- CsF2 in I4/mmm: PBEsol cell volume V (Z = 2) 122.8 Å³, volume per atom 20.46 Å³
- EuZn2GaSi in I4mm: HSE06 conventional cell volume (10 atoms) 193.3 Å³
- ordered Sn0.125Si0.875C in Cm: PBEsol cell volume V (32 atoms) 351.1 Å³
- KAlSnO4 in I-4: SevenNet-0+D3(BJ) (machine-learned potential) unit cell volume (Z = 2) 251.1 Å³, volume per atom 17.93 Å³
- InBi in P6_3mc: r2SCAN+rVV10 conventional cell volume (4 atoms) 151.4 Å³
- ordered In0.4Ga0.6N in R3m: PBEsol unit cell volume (hexagonal axes) 389.5 Å³, number of atoms in the cell 30
- Au2Pb5 in R-3m: r2SCAN unit cell volume (hexagonal axes, 21 atoms) 613.6 Å³, volume per atom 29.22 Å³
- Cr2InB2 in Cmmm: r2SCAN unit-cell volume 107.0 Å³, number of atoms in the cell 10, volume per atom 10.70 Å³
- Au: PBEsol unit cell volume (4 atoms) 69.04 Å³
- Lu2Se3 in R-3c: PBEsol cell volume V (hexagonal axes) 792.5 Å³, number of atoms in the cell 30
- Al8Te2Se3S3 in Cm: rev-vdW-DF2 unit cell volume 814.2 Å³, number of formula units Z 2
- Y2ZrN2 in R-3m: optB88-vdW volume of the unit cell (hexagonal axes) 254.2 Å³, number of formula units Z 3
- Ga2Al4P3Sb3 in P3m1: PET-MAD-S 1.6 (machine-learned potential) unit cell volume 297.2 Å³, number of formula units Z 1
- Sc2AuAg3 in P4mm: PBEsol unit cell volume 107.8 Å³, number of atoms in the cell 6
- Ag2Cu3PdSn2 in Pm: MACE-MPA-0 (machine-learned potential) unit cell volume 131.4 Å³, number of atoms in the cell 8
- HgZn2STe2 in Cm: PBEsol volume of the conventional unit cell (12 atoms) 323.9 Å³, volume per atom 26.99 Å³
- AlB2-type YB2 in P6/mmm: r2SCAN volume of the conventional unit cell 36.44 Å³, number of formula units Z 1
- CeP2O7 in P2_12_12_1: r2SCAN unit-cell volume (Z = 4) 660.4 Å³
- orthorhombic AgGaSe2: r2SCAN unit-cell volume 399.2 Å³, number of formula units Z 4
- Th2HfZr3Se6S6 in P-1: r2SCAN+rVV10 unit cell volume 851.0 Å³, number of formula units Z 2
- In6Ga7SbP14 in R3: r2SCANh unit cell volume (hexagonal axes, 84 atoms) 1940 Å³
- Ti3MgC in Pm-3m: r2SCAN volume of the unit cell (5 atoms) 76.76 Å³, volume per atom 15.35 Å³
- Sn5Se4Te in Immm: rev-vdW-DF2 volume of the unit cell (20 atoms) 589.7 Å³
- CdZn4Se5 in I-4m2: PET-MAD-S 1.6 (machine-learned potential) unit-cell volume 477.1 Å³, number of formula units Z 2
- Ag3PO4 in P-43m: WC cell volume (Z = 1) 112.8 Å³
- NaGaAs in C2/m: rSCAN unit cell volume (12 atoms) 279.3 Å³, volume per atom 23.27 Å³
- Pb3CdSeTe3 in Pmmm: GFN1-xTB (tight binding) cell volume 229.1 Å³, number of formula units Z 1
- CaHfO3 in Cmcm: PBE unit-cell volume 255.0 Å³, number of atoms in the cell 20
- PuO3 in Pm-3m: r2SCAN cell volume 68.48 Å³, number of formula units Z 1
- HfSSe in P-3m1: rVV10 conventional cell volume 145.3 Å³, number of formula units Z 2, volume per atom 24.22 Å³
- NaLi2PaS4 in P2/m: r2SCAN volume of the conventional unit cell (Z = 1) 163.5 Å³, volume per atom 20.44 Å³
- ZrRhCuSi2 in I-4m2: r2SCAN unit-cell volume (Z = 2) 147.2 Å³